Computed values

| compound | space group | theory | result |
|---|---|---|---|
| monoclinic Ga2Mg7Zn2 | C2/m | DFT (r2SCAN) | energy above hull 67 meV/atom; cohesive energy 1.94 eV/atom; states at Fermi level 0.34 per eV per atom; unenhanced Sommerfeld coefficient 8.8 mJ/(mol K²); density 3.41 g/cm³ |
| tetragonal Ba2CuGa3Zn4 | P-4m2 | DFT (r2SCAN) | energy above hull 72 meV/atom; cohesive energy 2.54 eV/atom; states at Fermi level 0.40 per eV per atom; unenhanced Sommerfeld coefficient 9.3 mJ/(mol K²); density 6.24 g/cm³ |
| hexagonal Ba5N3Rh3 | P-62m | DFT (r2SCAN) | energy above hull 5 meV/atom; cohesive energy 4.27 eV/atom; states at Fermi level 0.47 per eV per atom; unenhanced Sommerfeld coefficient 12.3 mJ/(mol K²); density 6.50 g/cm³ |
| orthorhombic Pt4Y2Zn3 | Cmce | DFT (r2SCAN) | energy above hull 0.0 meV/atom; cohesive energy 4.91 eV/atom; states at Fermi level 0.33 per eV per atom; unenhanced Sommerfeld coefficient 6.93 mJ/(mol K²); density 12.14 g/cm³; formation energy with spin-orbit coupling -0.949 eV/atom |
| tetragonal Ir4LaSn6 | I-42m | DFT (r2SCAN) | energy above hull 0.0 meV/atom; cohesive energy 5.21 eV/atom; states at Fermi level 0.31 per eV per atom; unenhanced Sommerfeld coefficient 8.0 mJ/(mol K²); density 11.17 g/cm³; formation energy with spin-orbit coupling -0.466 eV/atom |
| monoclinic BiNb2Ti4 | C2 | DFT (r2SCAN) | energy above hull 60 meV/atom; cohesive energy 4.89 eV/atom; states at Fermi level 0.96 per eV per atom; unenhanced Sommerfeld coefficient 15.89 mJ/(mol K²); density 7.47 g/cm³; formation energy with spin-orbit coupling -0.030 eV/atom |
| SrMgIn2 | Pnma | DFT (r2SCAN) | energy above hull 25 meV/atom; cohesive energy 2.52 eV/atom; states at Fermi level 0.31 per eV per atom; unenhanced Sommerfeld coefficient 2.92 mJ/(mol K²); density 5.08 g/cm³ |
| orthorhombic As2Mg2NiPd | Ibam | DFT (r2SCAN) | energy above hull 58 meV/atom; cohesive energy 3.53 eV/atom; states at Fermi level 0.38 per eV per atom; unenhanced Sommerfeld coefficient 5.40 mJ/(mol K²); density 6.06 g/cm³ |